DFT results

At the HSE06 hybrid DFT level, carbon at the aluminum position neighboring zinc at the aluminum position (C_Al–Zn_Al) in alpha-Al2O3 (R-3c, No. 167) (remark: C_Al–Zn_Al(-6) has rearranged away from the named sites; the host may rearrange around C_Al–Zn_Al(-6); C_Al–Zn_Al(-6) may not be converged; the host may rearrange around C_Al(-3)) shows a binding energy (positive if they attract) (C_Al(-3) + Zn_Al(-1) + 2 e⁻ → C_Al–Zn_Al(-6)) of 2.22 eV. At the HSE06 hybrid DFT level, a substitutional gallium dopant neighboring hydrogen at an interstitial site (Ga_Ge–H_i) in diamond-cubic Ge shows a binding energy (positive if they attract) (Fermi level at the valence band's top) of 0.69 eV, a binding energy (positive if they attract) (Fermi level at mid-gap) of 0.69 eV, a binding energy (positive if they attract) (Fermi level at the conduction band's bottom) of 0.09 eV and a binding energy (positive if they attract) (between neutral defects) of 1.35 eV. According to PBE0, tantalum at the hafnium position neighboring yttrium at the hafnium position (Ta_Hf–Y_Hf) in ferroelectric orthorhombic HfO2 (remark: some electrons of Ta_Hf–Y_Hf(-5) may be the host's own; Ta_Hf–Y_Hf(-5) may not be converged; some electrons of Ta_Hf(-4) may be the host's own) has a binding energy (positive if they attract) (Ta_Hf(-4) + Y_Hf(-1) → Ta_Hf–Y_Hf(-5)) of -0.40 eV. According to HSE06 hybrid DFT, beryllium at the gallium position neighboring hydrogen at an interstitial site (Be_Ga–H_i) in cubic GaSb has a binding energy (positive if they attract) (Be_Ga(-1) + H_i(+1) → Be_Ga–H_i(0)) of 0.51 eV. At the HSE06 hybrid DFT level, oxygen at the carbon position neighboring phosphorus at the carbon position (O_C–P_C) in 4H-SiC (P63mc, No. 186) shows a binding energy (positive if they attract) (O_C(+2) + P_C(+1) → O_C–P_C(+3)) of -0.83 eV and a binding energy (positive if they attract) (O_C(0) + P_C(+1) → O_C–P_C(+1)) of 1.10 eV. According to HSE06 hybrid DFT, fluorine at the oxygen position neighboring zinc at the tin position (F_O–Zn_Sn) in rutile SnO2 (P42/mnm, No. 136) has a binding energy (positive if they attract) (F_O(+1) + Zn_Sn(0) → F_O–Zn_Sn(+1)) of 0.72 eV, a binding energy (positive if they attract) (F_O(+1) + Zn_Sn(-1) → F_O–Zn_Sn(0)) of 1.20 eV and a binding energy (positive if they attract) (F_O(+1) + Zn_Sn(-2) → F_O–Zn_Sn(-1)) of 1.46 eV. At the r2SCAN meta-GGA level, carbon at the gallium position neighboring sulfur at the nitrogen position (C_Ga–S_N) in wurtzite GaN (P63mc, No. 186) shows a binding energy (positive if they attract) (C_Ga(+1) + S_N(+1) → C_Ga–S_N(+2)) of 0.51 eV. At the HSE06 hybrid DFT level, carbon at the silicon position neighboring the silicon vacancy (C_Si–V_Si) in alpha-quartz SiO2 (remark: C_Si–v_Si(-3) may not be converged; C_Si–v_Si can rearrange into a lower defect; v_Si(-3) may not be converged) shows a binding energy (positive if they attract) (C_Si(0) + v_Si(-3) → C_Si–v_Si(-3)) of 1.07 eV.